Computed values

Task: estimate the r2SCAN+rVV10 result for Sn<sub>4</sub>S<sub>5</sub> in I4/m, No. 87.
Answer: states at Fermi level with spin-orbit coupling 0.37 per eV per atom

Q: What does r²SCAN give for Nb<sub>2</sub>RuPt in P4/mmm, No. 123?
A: The states at Fermi level with spin-orbit coupling is 0.79 per eV per atom and the cohesive energy with spin-orbit coupling is 6.46 eV/atom.

Task: estimate the r2SCAN+rVV10 result for SrPdSb in P6<sub>3</sub>/mmc, No. 194.
Answer: states at Fermi level with spin-orbit coupling 0.79 per eV per atom

Q: What does r²SCAN give for hexagonal MnPtGa in P6<sub>3</sub>/mmc, No. 194?
A: The states at Fermi level with spin-orbit coupling is 0.31 per eV per atom.

Q: What does r²SCAN give for TiIrPtZn in F-43m, No. 216?
A: The states at Fermi level with spin-orbit coupling is 0.73 per eV per atom and the cohesive energy with spin-orbit coupling is 5.15 eV/atom.

Task: estimate the r²SCAN result for Mg<sub>5</sub>Au<sub>3</sub>Zn in P6<sub>3</sub>/mcm, No. 193.
Answer: states at Fermi level with spin-orbit coupling 0.30 per eV per atom

Q: What does r2SCAN+rVV10 give for BaZr<sub>4</sub>Te<sub>8</sub> in R-3m, No. 166?
A: The states at Fermi level with spin-orbit coupling is 0.38 per eV per atom.

Task: estimate the r²SCAN result for Pd8GaTe2 in C2/m.
Answer: states at Fermi level with spin-orbit coupling 0.37 per eV per atom